Simulation summary

optB88-vdW predicts that a two-dimensional (2D) nanosheet of GaS (gallium monosulfide) (two layers, parallel, S over Ga) has an adhesion energy between the two layers of 0.374 J m-2.
MACE-MPA-0+D3(BJ) (machine-learned potential) gives a sheet of Ga2TeSe (two layers, turned 180°, Te over a hollow) an adhesion energy between the two layers of 0.347 J m-2.
rev-vdW-DF2 gives a two-dimensional (2D) nanosheet of MoSe2 (molybdenum(IV) selenide) (two layers, parallel, Se over a hollow) (remark: doubtful) an adhesion energy between the two layers of 0.358 J m-2.
PBE+D3(BJ) predicts that a sheet of CdSc2Se4 (two layers, parallel, Se over Se) has an adhesion energy between the two layers of 0.193 J m-2.
r2SCAN+D3(BJ) gives a sheet of Bi2Se2Te (two layers, parallel, Se over Se) an adhesion energy between the two layers of 0.176 J m-2.
SevenNet-0+D3(BJ) (machine-learned potential) predicts that a two-dimensional (2D) nanosheet of AsSbSe2Te (two layers, turned 180°, Se over Se) has an adhesion energy between the two layers of 0.247 J m-2.
PBE+D3 predicts that a two-dimensional (2D) nanosheet of Bi2Se3 (dibismuth triselenide) (two layers, turned 180°, Se over Se) has an adhesion energy between the two layers of 0.194 J m-2.
optB86b-vdW predicts that a two-dimensional (2D) nanosheet of InSe (indium(II) selenide) (two layers, parallel, Se over Se) has an adhesion energy between the two layers of 0.192 J m-2.
PET-OMAD-S+D3(BJ) (machine-learned potential) predicts that a two-dimensional (2D) nanosheet of Zn2AsBr (two layers, parallel, Br over As) has an adhesion energy between the two layers of 0.284 J m-2.
DFT (LDA) predicts that a two-dimensional (2D) nanosheet of Bi2SeTe2 (two layers, turned 180°, Te over Te) has an adhesion energy between the two layers of 0.107 J m-2.
PBE+D3(BJ) gives a two-dimensional (2D) nanosheet of ZrSSe (two layers, parallel, Se over Zr) an adhesion energy between the two layers of 0.359 J m-2.
PBE+D3(BJ) gives a two-dimensional (2D) nanosheet of PtSeTe (two layers, parallel, Te over Se) an adhesion energy between the two layers of 0.308 J m-2.